Computed values

Compound	Space group	Functional	Remark	Result
CrS	P42/mmc	r2SCAN	-	volume of the conventional unit cell 80.68 Å³; number of atoms in the cell 4; volume per atom 20.17 Å³
Pb2ZrTiO6	Imm2	MACE-MPA-0 (machine-learned potential)	-	volume of the conventional unit cell (20 atoms) 281.9 Å³; volume per atom 14.09 Å³
Zr2CuSe4	Fd-3m	PBEsol	-	volume of the conventional unit cell 1256 Å³; number of atoms in the cell 56
orthorhombic Sc2GeO5	Amm2, orthorhombic	r2SCAN	-	volume of the conventional unit cell (32 atoms) 388.8 Å³
LiAgC2	P-6m2	PET-OMat-S+D3(BJ) (machine-learned potential)	-	volume of the conventional unit cell (Z = 1) 63.27 Å³; volume per atom 15.82 Å³
trigonal Cd5ZnS3Se3	P3m1, trigonal	Stillinger-Weber (force field)	-	volume of the conventional unit cell 303.7 Å³; number of formula units Z 1
tetragonal WMoGa	I4mm, tetragonal	r2SCAN	-	volume of the conventional unit cell 92.07 Å³; number of atoms in the cell 6
tetragonal Co2AgPd2Si5	P4mm, tetragonal	MACE-MPA-0 (machine-learned potential)	doubtful: it relaxed to a cell whose proportions differ from the given one's by over 8%	volume of the conventional unit cell (Z = 1) 131.9 Å³; volume per atom 13.19 Å³
CaIn2Bi	C2/m	LDA	-	volume of the conventional unit cell (8 atoms) 208.8 Å³
tetragonal ordered CuCd0.5Zn0.5O2	P4/mmm, tetragonal	PBE	-	volume of the conventional unit cell 87.63 Å³; number of atoms in the cell 8; volume per atom 10.95 Å³
BeCu4O6	R-3m	SevenNet-l3i5 (machine-learned potential)	-	volume of the conventional unit cell (hexagonal axes) 385.1 Å³; number of formula units Z 3
tetragonal LaIr2B2C	I4/mmm, tetragonal	MACE-MPA-0 (machine-learned potential)	-	volume of the conventional unit cell (12 atoms) 159.0 Å³
Mg2Ag3Zn4	C2/m	r2SCAN	-	volume of the conventional unit cell 290.2 Å³; number of atoms in the cell 18
La2PtNiZn4	Amm2	HSE06	-	volume of the conventional unit cell (16 atoms) 315.5 Å³
tetragonal Nb2ZnAl5	P4/mmm, tetragonal	r2SCAN	-	volume of the conventional unit cell 126.0 Å³; number of atoms in the cell 8
orthorhombic strontium carbonate	Imm2, orthorhombic	LDA	-	volume of the conventional unit cell (10 atoms) 129.1 Å³; volume per atom 12.91 Å³
KInTe2	I4/mcm	PBE	-	volume of the conventional unit cell (Z = 4) 579.2 Å³
orthorhombic LaNi	Cmcm, orthorhombic	revTPSS	-	volume of the conventional unit cell 176.2 Å³; number of atoms in the cell 8
monoclinic KAg11V12F72	C2/m, monoclinic	r2SCAN	-	volume of the conventional unit cell (Z = 2) 2755 Å³; volume per atom 14.35 Å³
orthorhombic Ti2Pt3Ni3	Pmmm, orthorhombic	r2SCAN	-	volume of the conventional unit cell 106.7 Å³; number of atoms in the cell 8
hexagonal UAlSi	P6/mmm, hexagonal	PBE	-	volume of the conventional unit cell (Z = 2) 118.1 Å³
Cs2SI2Cl2Br2	Fmmm	r2SCAN	-	volume of the conventional unit cell (36 atoms) 1290 Å³
hexagonal AuCu3	P63/mmc, hexagonal	r2SCAN	-	volume of the conventional unit cell (Z = 2) 104.1 Å³; volume per atom 13.02 Å³
NaLiGa2Se4	I-4	PBEsol	-	volume of the conventional unit cell 397.9 Å³; number of atoms in the cell 16
trigonal Ge2SbGaSe5	P3m1, trigonal	LDA	-	volume of the conventional unit cell 198.8 Å³; number of formula units Z 1
Ti4InAl	P-6m2	MACE-MPA-0 (machine-learned potential)	-	volume of the conventional unit cell 105.3 Å³; number of atoms in the cell 6
tetragonal ordered MgS0.8Se0.2	I4/mmm, tetragonal	BEEF-vdW	-	volume of the conventional unit cell 371.7 Å³; number of atoms in the cell 20
orthorhombic Li6TaBiO8	Fmm2, orthorhombic	PBEsol	-	volume of the conventional unit cell (128 atoms) 1248 Å³
tetragonal AlBN2	P-4m2, tetragonal	LDA	-	volume of the conventional unit cell (8 atoms) 62.88 Å³; volume per atom 7.860 Å³
trigonal PtOS	P3m1, trigonal	rev-vdW-DF2	-	volume of the conventional unit cell 42.64 Å³; number of atoms in the cell 3
rhombohedral ScTi2W3C6	R3m, rhombohedral	r2SCAN	-	volume of the conventional unit cell (hexagonal axes, 36 atoms) 375.8 Å³
monoclinic Na7Fe2O2F9	C2/m, monoclinic	r²SCAN+U	-	volume of the conventional unit cell 542.4 Å³; number of formula units Z 2